Simulation summary

GGA-PBEsol run on Si₇C (C2/m) finished: cell volume (Z = 4) = 549.4 Å³
r²SCAN+rVV10 run on K₂TiO₃ (potassium metatitanate) (Cmcm) finished: volume of the conventional unit cell (Z = 4) = 373.7 Å³
vdW-DF-C09 run on ZrTiS₃Se (P3m1) finished: conventional cell volume = 123.2 Å³, number of formula units Z = 1, volume per atom = 20.54 Å³
GGA-PBEsol run on Ta₃NbPd₈ (Immm) (remark: doubtful: it relaxed to a cell whose proportions differ from the given one's by over 8%) finished: unit cell volume = 372.9 Å³, number of formula units Z = 2
HSE run on Cs₃CoH₆ (Fm-3m) finished: cell volume V (40 atoms) = 716.5 Å³
r²SCAN+D3 run on Lu₂H₂OI₂ (P3m1) finished: volume of the unit cell (7 atoms) = 132.4 Å³, volume per atom = 18.92 Å³
r²SCAN run on TiVSiC (P-6m2) finished: volume of the unit cell = 95.92 Å³, number of formula units Z = 2
GGA-PBEsol run on Ni2MnTaO6 (R3) finished: conventional cell volume (hexagonal axes) = 301.0 Å³, number of atoms in the cell = 30, volume per atom = 10.03 Å³
GGA-PBE run on ordered HfBr₀.₅Cl₀.₅ (R3m) finished: unit cell volume (hexagonal axes, 12 atoms) = 315.5 Å³
r²SCAN run on L21 MnCo₂As finished: cell volume (Z = 4) = 188.8 Å³
PET-OMat-S (machine-learned potential) run on L12 LaPd3 (Pm-3m) finished: unit cell volume (Z = 1) = 75.68 Å³, volume per atom = 18.92 Å³
r²SCAN run on TaMo₂Si₃C₆ (P3m1) finished: unit cell volume = 141.3 Å³, number of formula units Z = 1, volume per atom = 11.77 Å³
HSE run on CrIrZn₄ (C2/m) (remark: not the ground state) finished: unit-cell volume = 170.4 Å³, number of atoms in the cell = 12
GGA-PBEsol run on brookite titanium dioxide (Pbca) finished: unit-cell volume = 256.7 Å³, number of atoms in the cell = 24
CHGNet 0.3.0 (machine-learned potential) run on NbMoO₅ (I4mm) finished: volume of the unit cell = 267.1 Å³, number of formula units Z = 2
r²SCAN+rVV10 run on W₃S₂ (I4/mmm) finished: cell volume V (Z = 2) = 165.7 Å³
GGA-PBEsol run on chalcopyrite CuInS2 (I-42d) finished: unit cell volume (16 atoms) = 332.4 Å³
revPBE run on Lu₅In₃ (P6₃/mcm) finished: cell volume (16 atoms) = 447.8 Å³, volume per atom = 27.99 Å³
GGA-PBEsol run on Lu2AsTe (P-6m2) finished: unit cell volume (16 atoms) = 390.8 Å³
r²SCAN+rVV10 run on BaAs₂ (P2₁/m) finished: unit cell volume = 172.7 Å³, number of formula units Z = 2, volume per atom = 28.78 Å³
SevenNet-0 (machine-learned potential) run on MgZnO₂ (R-3m) finished: unit cell volume (hexagonal axes) = 237.8 Å³, number of formula units Z = 6, volume per atom = 9.908 Å³
GGA-PBEsol run on SrO₃ (Aea2) finished: conventional cell volume = 225.8 Å³, number of atoms in the cell = 16, volume per atom = 14.11 Å³
revPBE run on tetragonal scheelite bismuth vanadate (I4₁/a) finished: cell volume V (Z = 4) = 321.4 Å³
GGA-PBEsol run on Cd₂MgZnTe₄ (I-4) finished: cell volume = 514.0 Å³, number of formula units Z = 2
r²SCAN run on ilmenite-type zinc metastannate (R-3) finished: unit-cell volume (hexagonal axes, 30 atoms) = 340.8 Å³, volume per atom = 11.36 Å³
PET-OMat-S (machine-learned potential) run on ordered In₀.₅Ga₀.₅As₀.₅Sb₀.₅ (Pmm2) finished: cell volume V = 238.8 Å³, number of atoms in the cell = 8
DFT-LDA run on YGaN₂ (P-4m2) finished: conventional cell volume (4 atoms) = 56.27 Å³, volume per atom = 14.07 Å³
r²SCAN run on Sr2Zn6Si3 (P-62m) finished: unit cell volume (11 atoms) = 210.9 Å³
optB88-vdW run on full-Heusler Ni₂HfSn finished: cell volume = 246.6 Å³, number of formula units Z = 4
DFT-LDA run on ordered Hf₀.₇₅Zr₀.₂₅O₂ (Pmm2) finished: unit cell volume = 127.2 Å³, number of atoms in the cell = 12
r²SCAN+rVV10 run on C₄H₃N₅O₃ (P2₁/c) finished: volume of the conventional unit cell (Z = 4) = 615.0 Å³
GGA-PBEsol run on GeO₂ (germanium dioxide) (Pccn) finished: unit cell volume = 393.1 Å³, number of formula units Z = 8